Simulation summary

Cr2C (Fddd) was studied in DFT (r2SCAN), where its calculated energy gap equals 0.00 eV. La2Co2Si (C2/c) was studied in DFT (r2SCAN), where its stiffness matrix element C11 equals 113 GPa, its stiffness matrix element C12 equals 46.9 GPa, its stiffness matrix element C13 equals 69.0 GPa, its stiffness matrix element C22 equals 106 GPa, its stiffness matrix element C23 equals 74.6 GPa and its stiffness matrix element C33 equals 133 GPa.